Computed values

[r²SCAN] GaRuNiMg [Pmmm]: ⟨V_Bader⟩(Mg) = 4.8 Å³, ⟨V_Bader⟩(Ni) = 15.3 Å³, ⟨V_Bader⟩(Ru) = 19.9 Å³, ⟨V_Bader⟩(Ga) = 13.3 Å³
[r2SCAN+rVV10] C20H22AuF6N2O6Sb [P-1]: ⟨V_Bader⟩(N) = 17.6 Å³, ⟨V_Bader⟩(H) = 6.1 Å³, ⟨V_Bader⟩(Au) = 26.3 Å³, ⟨V_Bader⟩(Sb) = 8.2 Å³, ⟨V_Bader⟩(C) = 9.4 Å³, ⟨V_Bader⟩(O) = 14.5 Å³
[r²SCAN] La2Pd3Ge4Si [P-4m2]: ⟨V_Bader⟩(La) = 21.8 Å³, ⟨V_Bader⟩(Pd) = 20.3 Å³, ⟨V_Bader⟩(Ge) = 18.0 Å³, ⟨V_Bader⟩(Si) = 18.7 Å³
[r2SCAN+rVV10] AuCs3HF [P21/m]: ⟨V_Bader⟩(Cs) = 38.7 Å³, ⟨V_Bader⟩(Au) = 48.0 Å³, ⟨V_Bader⟩(H) = 21.9 Å³, ⟨V_Bader⟩(F) = 18.8 Å³
[r²SCAN] AlPd3Sr2Si4 [P-4m2]: ⟨V_Bader⟩(Sr) = 17.3 Å³, ⟨V_Bader⟩(Pd) = 21.8 Å³, ⟨V_Bader⟩(Al) = 8.8 Å³, ⟨V_Bader⟩(Si) = 19.4 Å³
[r²SCAN] AuCu4Sr2Ge3 [P-4m2]: ⟨V_Bader⟩(Sr) = 17.9 Å³, ⟨V_Bader⟩(Cu) = 15.8 Å³, ⟨V_Bader⟩(Au) = 23.6 Å³, ⟨V_Bader⟩(Ge) = 21.6 Å³
[r²SCAN] cubic perovskite potassium zinc trifluoride: ⟨V_Bader⟩(K) = 17.6 Å³, ⟨V_Bader⟩(Zn) = 8.3 Å³, ⟨V_Bader⟩(F) = 13.5 Å³
[r²SCAN] Zr6AuN4 [Cmcm]: ⟨V_Bader⟩(Au) = 28.1 Å³, ⟨V_Bader⟩(Zr) = 13.4 Å³, ⟨V_Bader⟩(N) = 13.0 Å³